DFT results

## Ti5WIr4 (space group P4/mmm)
r²SCAN results
unscreened plasma energy of free electrons: 4.44 eV
least unscreened plasma energy over polarisations: 2.12 eV
lowest plasmon: 11.89 eV
sunlight absorbed by an opaque piece: 41 %
daylight through a 10 nm film: 21 %
width of hyperbolic range: 0.00 eV

## YSc5Ga6 (space group Immm)
r²SCAN results
unscreened plasma energy of free electrons: 3.77 eV
least unscreened plasma energy over polarisations: 3.71 eV
lowest plasmon: 14.24 eV
plasmonic quality −ε1/ε2 at 633 nm: 0.02
sunlight absorbed by an opaque piece: 41 %
daylight through a 10 nm film: 18 %

## Y2Cu5Zn12 (space group R-3m)
r²SCAN results
unscreened plasma energy of free electrons: 4.65 eV
least unscreened plasma energy over polarisations: 4.33 eV
lowest plasmon: 12.80 eV
plasmonic quality −ε1/ε2 at 633 nm: 1.1
sunlight absorbed by an opaque piece: 30 %
daylight through a 10 nm film: 38 %

## ScPd7Ge2 (space group I4/mmm)
r²SCAN results
unscreened plasma energy of free electrons: 3.97 eV
least unscreened plasma energy over polarisations: 3.85 eV
sunlight absorbed by an opaque piece: 43 %
daylight through a 10 nm film: 17 %
width of hyperbolic range: 0.00 eV
mean interband ε2 from 800 to 2500 nm: 28

## NbV2Al4 (space group I4/mmm)
r²SCAN results
unscreened plasma energy of free electrons: 2.15 eV
least unscreened plasma energy over polarisations: 1.95 eV
lowest plasmon: 17.46 eV
sunlight absorbed by an opaque piece: 49 %
daylight through a 10 nm film: 19 %
width of hyperbolic range: 0.00 eV

## Ti2GaB2 (space group Cmmm)
r²SCAN results
unscreened plasma energy of free electrons: 3.45 eV
least unscreened plasma energy over polarisations: 2.82 eV
lowest plasmon: 19.69 eV
sunlight absorbed by an opaque piece: 48 %
daylight through a 10 nm film: 27 %
width of hyperbolic range: 0.00 eV

## Li4P3 (space group Pnma)
r²SCAN results
unscreened plasma energy of free electrons: 2.38 eV
least unscreened plasma energy over polarisations: 0.65 eV
lowest plasmon: 1.85 eV
width of clear window above plasmon: 0.00 eV
sunlight absorbed by an opaque piece: 67 %
daylight through a 10 nm film: 63 %

## HfZrPt4Al2 (space group P-6m2)
r²SCAN results
unscreened plasma energy of free electrons: 4.20 eV
least unscreened plasma energy over polarisations: 2.76 eV
lowest plasmon: 14.29 eV
sunlight absorbed by an opaque piece: 53 %
daylight through a 10 nm film: 37 %
width of hyperbolic range: 0.18 eV

## La3Cu4Ga4 (space group Immm)
r²SCAN results
unscreened plasma energy of free electrons: 3.90 eV
least unscreened plasma energy over polarisations: 2.96 eV
lowest plasmon: 12.88 eV
plasmonic quality −ε1/ε2 at 633 nm: 0.54
sunlight absorbed by an opaque piece: 37 %
daylight through a 10 nm film: 37 %

## WPd7 (space group I4/mmm)
r²SCAN results
unscreened plasma energy of free electrons: 3.89 eV
least unscreened plasma energy over polarisations: 3.83 eV
lowest plasmon: 8.48 eV
plasmonic quality −ε1/ε2 at 633 nm: 0.42
sunlight absorbed by an opaque piece: 31 %
daylight through a 10 nm film: 15 %

## D019 Mg3Sn
r²SCAN results
unscreened plasma energy of free electrons: 6.17 eV
least unscreened plasma energy over polarisations: 5.82 eV
lowest plasmon: 12.52 eV
plasmonic quality −ε1/ε2 at 633 nm: 0.92
sunlight absorbed by an opaque piece: 24 %
daylight through a 10 nm film: 13 %

## WPd4Au (space group Pmmm)
r²SCAN results
unscreened plasma energy of free electrons: 5.16 eV
least unscreened plasma energy over polarisations: 3.91 eV
lowest plasmon: 23.41 eV
plasmonic quality −ε1/ε2 at 633 nm: 0.14
sunlight absorbed by an opaque piece: 34 %
daylight through a 10 nm film: 14 %

## Ag4GeP10 (space group R3m)
r²SCAN results
unscreened plasma energy of free electrons: 1.48 eV
least unscreened plasma energy over polarisations: 1.28 eV
lowest plasmon: 17.53 eV
interband onset: 0.48 eV
sunlight absorbed by an opaque piece: 63 %
daylight through a 10 nm film: 39 %

## Mg3Ag4Ga4 (space group C2/m)
r²SCAN results
unscreened plasma energy of free electrons: 5.90 eV
least unscreened plasma energy over polarisations: 4.74 eV
lowest plasmon: 11.20 eV
plasmonic quality −ε1/ε2 at 633 nm: 0.49
sunlight absorbed by an opaque piece: 25 %
daylight through a 10 nm film: 16 %

## Y4PtAsTe2 (space group P2/m)
r2SCAN+rVV10 results
unscreened plasma energy of free electrons: 2.69 eV
least unscreened plasma energy over polarisations: 2.30 eV
lowest plasmon: 14.95 eV
sunlight absorbed by an opaque piece: 62 %
daylight through a 10 nm film: 56 %
width of hyperbolic range: 0.00 eV

## NiRhGe2 (space group Pmn21)
r²SCAN results
unscreened plasma energy of free electrons: 3.55 eV
least unscreened plasma energy over polarisations: 2.68 eV
lowest plasmon: 19.12 eV
sunlight absorbed by an opaque piece: 47 %
daylight through a 10 nm film: 21 %
width of hyperbolic range: 0.02 eV

## Ti2PdSn (space group P4/mmm)
r²SCAN results
unscreened plasma energy of free electrons: 4.26 eV
least unscreened plasma energy over polarisations: 3.28 eV
lowest plasmon: 14.79 eV
plasmonic quality −ε1/ε2 at 633 nm: 0.06
sunlight absorbed by an opaque piece: 45 %
daylight through a 10 nm film: 32 %

## MgScZr2N4 (space group Imma)
r²SCAN results
unscreened plasma energy of free electrons: 4.77 eV
least unscreened plasma energy over polarisations: 4.51 eV
lowest plasmon: 1.77 eV
width of clear window above plasmon: 1.03 eV
sunlight absorbed by an opaque piece: 53 %
daylight through a 10 nm film: 92 %

## CaRuSn4 (space group I4/mcm)
r²SCAN results
unscreened plasma energy of free electrons: 2.08 eV
least unscreened plasma energy over polarisations: 1.69 eV
lowest plasmon: 14.55 eV
sunlight absorbed by an opaque piece: 46 %
daylight through a 10 nm film: 27 %
width of hyperbolic range: 0.00 eV

## Ir3Ga2B (space group Pmm2)
r²SCAN results
unscreened plasma energy of free electrons: 5.35 eV
least unscreened plasma energy over polarisations: 4.64 eV
lowest plasmon: 23.38 eV
sunlight absorbed by an opaque piece: 46 %
daylight through a 10 nm film: 30 %
width of hyperbolic range: 0.00 eV

## La4P3O4 (space group Amm2)
r²SCAN results
unscreened plasma energy of free electrons: 1.57 eV
least unscreened plasma energy over polarisations: 0.21 eV
lowest plasmon: 1.12 eV
interband onset: 2.92 eV
width of clear window above plasmon: 1.80 eV
sunlight absorbed by an opaque piece: 74 %

## SrIrGe2 (space group Cmcm)
r²SCAN results
unscreened plasma energy of free electrons: 4.47 eV
least unscreened plasma energy over polarisations: 3.07 eV
lowest plasmon: 14.68 eV
plasmonic quality −ε1/ε2 at 633 nm: 0.19
sunlight absorbed by an opaque piece: 43 %
daylight through a 10 nm film: 36 %

## MgNi3Zn2 (space group P4/mmm)
r²SCAN results
unscreened plasma energy of free electrons: 5.73 eV
least unscreened plasma energy over polarisations: 5.35 eV
lowest plasmon: 14.88 eV
plasmonic quality −ε1/ε2 at 633 nm: 0.62
sunlight absorbed by an opaque piece: 38 %
daylight through a 10 nm film: 36 %

## Ca4ZnIn3 (space group P4/mmm)
r²SCAN results
unscreened plasma energy of free electrons: 5.71 eV
least unscreened plasma energy over polarisations: 4.94 eV
lowest plasmon: 11.48 eV
plasmonic quality −ε1/ε2 at 633 nm: 0.62
sunlight absorbed by an opaque piece: 32 %
daylight through a 10 nm film: 35 %

## Y4Mg3Au (space group P4/mmm)
r²SCAN results
unscreened plasma energy of free electrons: 3.32 eV
least unscreened plasma energy over polarisations: 3.16 eV
lowest plasmon: 11.50 eV
plasmonic quality −ε1/ε2 at 633 nm: 0.20
sunlight absorbed by an opaque piece: 44 %
daylight through a 10 nm film: 32 %

## LaY3Pd2 (space group Pmc21)
r²SCAN results
unscreened plasma energy of free electrons: 2.16 eV
least unscreened plasma energy over polarisations: 1.88 eV
lowest plasmon: 11.68 eV
plasmonic quality −ε1/ε2 at 633 nm: 0.30
sunlight absorbed by an opaque piece: 45 %
daylight through a 10 nm film: 34 %

## Zr3In7 (space group C2/m)
r²SCAN results
unscreened plasma energy of free electrons: 3.68 eV
least unscreened plasma energy over polarisations: 3.23 eV
lowest plasmon: 13.12 eV
sunlight absorbed by an opaque piece: 42 %
daylight through a 10 nm film: 18 %
width of hyperbolic range: 0.00 eV

## PdPt6Sb (space group P4/mmm)
r²SCAN results
unscreened plasma energy of free electrons: 4.33 eV
least unscreened plasma energy over polarisations: 4.23 eV
lowest plasmon: 23.76 eV
plasmonic quality −ε1/ε2 at 633 nm: 0.34
sunlight absorbed by an opaque piece: 33 %
daylight through a 10 nm film: 17 %

## Ca4RhCu3 (space group Pmm2)
r²SCAN results
unscreened plasma energy of free electrons: 3.63 eV
least unscreened plasma energy over polarisations: 2.60 eV
lowest plasmon: 6.49 eV
plasmonic quality −ε1/ε2 at 633 nm: 0.37
sunlight absorbed by an opaque piece: 40 %
daylight through a 10 nm film: 37 %

## NbNiRh (space group Amm2)
r²SCAN results
unscreened plasma energy of free electrons: 3.91 eV
least unscreened plasma energy over polarisations: 2.31 eV
lowest plasmon: 12.16 eV
sunlight absorbed by an opaque piece: 40 %
daylight through a 10 nm film: 14 %
width of hyperbolic range: 0.00 eV

## Pd8Cu2Al (space group C2/m)
r²SCAN results
unscreened plasma energy of free electrons: 4.18 eV
least unscreened plasma energy over polarisations: 3.59 eV
plasmonic quality −ε1/ε2 at 633 nm: 0.53
sunlight absorbed by an opaque piece: 32 %
daylight through a 10 nm film: 24 %
width of hyperbolic range: 0.00 eV

## LaCu2As2 (space group P4/nmm)
r²SCAN results
unscreened plasma energy of free electrons: 4.23 eV
least unscreened plasma energy over polarisations: 1.20 eV
lowest plasmon: 15.31 eV
sunlight absorbed by an opaque piece: 47 %
daylight through a 10 nm film: 21 %
width of hyperbolic range: 0.54 eV